Computed values

When orthorhombic In2Te2S [Imm2] is calculated with r2SCAN+rVV10, the unit cell volume (Z = 2) is 327.0 Å³.

When trigonal CuNi16IrO18 [P312] is calculated with r2SCAN+U, the unit cell volume is 334.8 Å³, the number of formula units Z is 1 and the volume per atom is 9.300 Å³.

When P2Se5 [P21/c] is calculated with vdW-DF-cx, the unit cell volume is 695.2 Å³, the number of atoms in the cell is 28 and the volume per atom is 24.83 Å³.

We ran GGA-PBEsol on cubic MgAuIn [F-43m] and found that its unit cell volume (12 atoms) is 265.0 Å³.

We ran r2SCAN+rVV10 on orthorhombic Y5Zn2Te2 [Cmcm] and found that its unit cell volume is 929.9 Å³ and its number of formula units Z is 4.

When LiCoF4 [P21/c] is calculated with r²SCAN, the unit cell volume is 127.6 Å³ and the number of formula units Z is 2.

When rhombohedral Eu3(PO4)2 [R-3m] is calculated with r2SCAN+rVV10, the unit cell volume (hexagonal axes, 39 atoms) is 489.1 Å³.

We ran SevenNet-0 (machine-learned potential) on tetragonal TiAgAl5 [P4/mmm] and found that its unit cell volume is 118.4 Å³ and its number of formula units Z is 1.

We ran MACE-MPA-0 (machine-learned potential) on tetragonal ZrFeNi6 [P4/mmm] and found that its unit cell volume is 98.38 Å³ and its number of atoms in the cell is 8.

We ran r2SCAN+U on monoclinic LaY7Ni4F32 [Cm] and found that its unit cell volume (88 atoms) is 1155 Å³ and its volume per atom is 13.13 Å³.

When Ca2HgN [R-3m] is calculated with r2SCAN+rVV10, the unit cell volume (hexagonal axes, 12 atoms) is 260.6 Å³ and the volume per atom is 21.72 Å³.

We ran PET-OMAD-S (machine-learned potential) on rhombohedral V2AuC [R3m] and found that its unit cell volume (hexagonal axes, Z = 3) is 145.0 Å³.

When cubic Ba4GeAs4 [P-43n] is calculated with r2SCAN+rVV10, the unit cell volume (Z = 8) is 2405 Å³ and the volume per atom is 33.40 Å³.

We ran PET-OMat-S (machine-learned potential) on orthorhombic NaNpCO5 [Pmn21] and found that its unit cell volume is 239.4 Å³ and its number of formula units Z is 2.

When triclinic Au4Tl2Sb [P-1] is calculated with r²SCAN, the unit cell volume (Z = 2) is 343.6 Å³.

We ran GFN1-xTB (tight binding) on rhombohedral ordered AlP0.2As0.8 [R3m] and found that its unit cell volume (hexagonal axes, 30 atoms) is 647.6 Å³.

When cadmium dolomite (MgCd(CO3)2) is calculated with r²SCAN, the unit cell volume (hexagonal axes) is 309.0 Å³ and the number of formula units Z is 3.

When triclinic Mg2Cd3In3 [P1] is calculated with GGA-PBEsol, the unit cell volume is 178.0 Å³ and the number of atoms in the cell is 8.

When orthorhombic FePb2 [Fmmm] is calculated with HISS, the unit cell volume is 571.2 Å³ and the number of atoms in the cell is 24.

We ran GGA-PBEsol on tetragonal NaAgTe [P4/nmm] and found that its unit cell volume is 148.6 Å³, its number of atoms in the cell is 6 and its volume per atom is 24.76 Å³.

We ran GGA-PBEsol on trigonal Zn3S2Te [P3m1] and found that its unit cell volume is 131.8 Å³ and its number of atoms in the cell is 6.

We ran r2SCAN+rVV10 on ZnInCl3 [P1] and found that its unit cell volume (Z = 2) is 263.8 Å³.

When orthorhombic Co4Pd2Pt [Cmmm] is calculated with r²SCAN, the unit cell volume (Z = 2) is 181.4 Å³ and the volume per atom is 12.96 Å³.

We ran r²SCAN on cubic PtGe2 [Fm-3m] and found that its unit cell volume (12 atoms) is 217.8 Å³.

When MgCdSSe [Pmm2] is calculated with BEEF-vdW, the unit cell volume is 106.9 Å³, the number of formula units Z is 1 and the volume per atom is 26.72 Å³.

We ran GGA-PBEsol on Ti3N4 [R-3m] and found that its unit cell volume (hexagonal axes, 21 atoms) is 203.4 Å³.

We ran r²SCAN on cubic NbRuSn [F-43m] and found that its unit cell volume is 237.0 Å³ and its number of formula units Z is 4.

When spinel ZnFe2O4 [Fd-3m] is calculated with r2SCAN+U, the unit cell volume is 603.1 Å³ and the number of formula units Z is 8.

We ran GGA-PBEsol on orthorhombic MgSn2As2 [Cmc21] and found that its unit cell volume (20 atoms) is 478.0 Å³.

We ran DFT-LDA on tetragonal Ba2SH2 [I4/mmm] and found that its unit cell volume (10 atoms) is 210.9 Å³ and its volume per atom is 21.09 Å³.

We ran r2SCAN+rVV10 on Nb3SbTe3 [P63/m] and found that its unit cell volume (14 atoms) is 359.0 Å³.

We ran r²SCAN on rhombohedral Ba2CuO2Br [R-3m] and found that its unit cell volume (hexagonal axes, 18 atoms) is 470.3 Å³.